DFT results

Task: estimate the HSE result for tetragonal CeF8Sr2 (space group I-42m).
Answer: calculated band gap 5.0 eV

Q: What does GGA-PBEsol give for D03 Fe3Ga (space group Fm-3m)?
A: The formation enthalpy is -0.1 eV per atom.

Q: What does BLYP give for Zr6BSi2 (space group P-62m) (on the lattice of Ti6BSi2)?
A: The calculated band gap is 0.0 eV.

Q: What does HSE give for hexagonal CCaFO3Rb (space group P-6m2)?
A: The calculated band gap is 6.2 eV.

Q: What does r²SCAN give for monoclinic AlCaLiN2 (space group P2_1/c) (at T = 300 K)?
A: The wavenumber below which modes carry 50% of the heat in a polycrystal with 100 nm grains is 122 cm⁻¹ and the wavenumber below which modes carry 90% of the heat in a polycrystal with 100 nm grains is 272 cm⁻¹.

Q: What does r²SCAN give for tetragonal PZnZr4 (space group P4/mcc)?
A: The average Bader charge of Zr is 0.74 e, the average Bader charge of Zn is -1.31 e and the average Bader charge of P is -1.65 e.

Q: What does PET-OMat-S (machine-learned potential) give for orthorhombic GaLa5 (space group Cmmm)?
A: The isotropic shear modulus μ (Hill approximation) is 10.69 GPa, the E_Hill is 28.75 GPa, the Poisson's ratio νH in the Hill approximation is 0.345, the longitudinal sound speed in the polycrystalline material is 2.632 km s⁻¹, the S-wave velocity of the polycrystalline material is 1.281 km s⁻¹ and the Debye temperature (elastic) is 134.3 K.

Task: estimate the HSE result for tetragonal Cu9MnNb2 (space group P4/mmm) (remark: not the ground state; doubtful: it includes the strain energy of another functional's geometry).
Answer: formation enthalpy 0.3 eV per atom

Q: What does r²SCAN + SOC give for n-type carriers in hexagonal CFKO3Sr (space group P-6m2)?
A: The thermopower at 600 K for a doping level of 1e+18 cm⁻³ is -521 μV/K, the thermopower at 600 K for a doping level of 1e+19 cm⁻³ is -325 μV/K and the thermopower at 600 K for a doping level of 1e+20 cm⁻³ is -145 μV/K.

Q: What does r²SCAN give for wurtzite BP?
A: The orientation-averaged linear expansion coefficient α(300 K) is 3.1 ×10⁻⁶ K⁻¹, the average linear CTE (300–1000 K) is 5.1 ×10⁻⁶ K⁻¹, the coefficient of thermal expansion at 300 K in the full quasiharmonic approximation is 3.1 ×10⁻⁶ K⁻¹, the thermodynamic Gruneisen parameter (300 K) is 0.75, the (∂P/∂T)_V at 300 K is 1.5 MPa/K and the relative volume increase due to zero-point motion is 0.86 % of volume.
As measured, BP (zincblende, F-43m) has a linear thermal expansion coefficient of 3.65 10⁻⁶/K.

Task: estimate the r²SCAN result for tetragonal GaIrSrZn2 (space group P4/mmm).
Answer: elastic stiffness constant C11 225 GPa, elastic stiffness constant C12 5.6 GPa, elastic stiffness constant C13 7.0 GPa, elastic stiffness constant C33 268 GPa, elastic stiffness constant C44 2.1 GPa and elastic stiffness constant C66 4.2 GPa

Task: estimate the PET-OMAD-S (machine-learned potential) result for HfZrSi2C4 (space group P3m1) (+3% biaxial strain in the (0001) plane).
Answer: strain energy 22.11 meV per atom and direction-averaged in-plane stress σip (positive for tension) 8.544 GPa

Task: estimate the r²SCAN result for the rhombohedral C20CuHf8S16Ti24 (0001) surface (space group R3m).
Answer: ΔE_H* (r2SCAN) -0.24 eV, r²SCAN adsorption energy of OH 0.82 eV and difference in adsorption energy (H minus OH) at the r2SCAN level -1.05 eV

Task: estimate the r²SCAN+rVV10 result for rhombohedral AlInO3 (space group R3c).
Answer: volume per atom 10 Å³ per atom

Q: What does r²SCAN give for monoclinic Mo2Pd8V (space group C2/m)?
A: The (ρλ)_max (worst transport axis) is 23.8 ×10⁻¹⁶ Ω m².

Task: estimate the r²SCAN result for triclinic S5Ta3 (space group P1).
Answer: formation enthalpy -1.2 eV per atom

Q: What does GGA-PBEsol give for monoclinic BBi2K3 (space group C2/c)?
A: The formation enthalpy is 0.0 eV per atom.

Task: estimate the r²SCAN result for hexagonal GeNb2V3 (space group P6_3/mmc).
Answer: elastic stiffness constant C11 264 GPa, elastic stiffness constant C12 159 GPa, elastic stiffness constant C13 132 GPa, elastic stiffness constant C33 357 GPa and elastic stiffness constant C44 76.7 GPa

Task: estimate the r²SCAN+rVV10 result for monoclinic CrMnS4 (space group P2/m).
Answer: volume-normalised absorption cross-section of a small spherical particle in water over 400–700 nm 11 μm²/μm³ and volume-normalised absorption cross-section of a small spherical particle in water over 700–1350 nm 7.4 μm²/μm³

Task: estimate the r²SCAN+U result for Ti2WO6 (space group C2/m).
Answer: maximum phonon frequency 735 cm⁻¹, maximum ωLO(Γ) 735 cm⁻¹, mean vibrational frequency 377 cm⁻¹, Debye temperature ΘD based on the mean phonon frequency ⟨ω⟩ 724 K, largest gap in the phonon spectrum 0 cm⁻¹ and vibrational zero-point energy 70.2 meV per atom

Task: estimate the r²SCAN+rVV10 result for Fm-3m MgO(100) on F-43m YNiBi(100).
Answer: W_sep 0.870 J/m^2, shortest distance across the interface 1.96 Å and dipole-induced potential shift at the interface -1.19 eV

Q: What does r²SCAN give for monoclinic AgO8PtS2 (space group C2/m)?
A: The average Bader charge of Ag is 0.83 e, the average Bader charge of Pt is 1.51 e, the average Bader charge of S is 4.01 e and the average Bader charge of O is -1.30 e.

Task: estimate the r²SCAN result for AuRhF5 (space group C2/c).
Answer: density 6.22 g/cc

Task: estimate the r²SCAN result for monoclinic Cu2InSi (space group P2_1/m).
Answer: electric field gradient (EFG) Vzz at copper nuclei -3.49 ×10²¹ V/m², asymmetry parameter η of the Cu EFG tensor 0.89, Cu quadrupolar coupling magnitude 18.6 MHz, highest zero-field quadrupole resonance frequency of the Cu nuclei 10.4 MHz, electric field gradient (EFG) Vzz at indium nuclei -4.18 ×10²¹ V/m² and asymmetry parameter η of the In EFG tensor 0.19

Task: estimate the revPBE result for CaTiSiO5 (space group C2/c).
Answer: formation enthalpy -2.9 eV per atom
Measurements on CaTiSiO5 (P21/c) find a formation enthalpy of -613.6 kcal/mol, or -3.326 eV/atom (298 K).

Q: What does LDA (VWN) give for cubic Fe4ReV (space group F-43m)?
A: The net spin moment is 0.5 μB per atom.

Task: estimate the r²SCAN result for trigonal CNSbZr3 (space group P-3m1).
Answer: Re εr at 633 nm wavelength -8.9 and imaginary part of the dielectric function at 633 nm 20

Q: What does r²SCAN give for beta-BMo?
A: The (ρλ)_max (worst transport axis) is 9.27 ×10⁻¹⁶ Ω m².

Task: estimate the r²SCAN result for tetragonal CoLaRuSi2 (space group I-4m2).
Answer: 450 nm reflectance 44 %, 550 nm reflectance 41 %, 633 nm reflectance 47 % and 650 nm reflectance 47 %

Q: What does r²SCAN+U give for Cu2NiMn3(PO4)6 (space group P1)?
A: The formation enthalpy is -2.0 eV per atom.

Q: What does PBEsol+DMFT give for orthorhombic CrI2?
A: The maximum PM-phase persistent d-shell moment is 4.084 Bohr magnetons and the maximum equal-time d-shell moment is 4.149 Bohr magnetons.

Task: estimate the r²SCAN result for tetragonal La2Si2Y (space group P4/mbm).
Answer: CIE L* 77, a* value 0.00, b* 0.00 and C* value in CIELAB color space 0.00